Simulation summary

crystal, symmetry, method, result
Sn2Si4C3Ge3, Pmm2, PBEsol, volume 17.1 Å³/atom
SrYCu10, Pmmm, r2SCAN, formation energy -0.12 eV/atom
Nb4VRu5, P4/mmm, r2SCAN, formation energy -0.25 eV/atom
C12H20Cl2CuN4O12, P-1, r2SCAN+rVV10, quadrupole coupling size (Cl) 1.50 MHz; highest NQR line (Cl) 0.755 MHz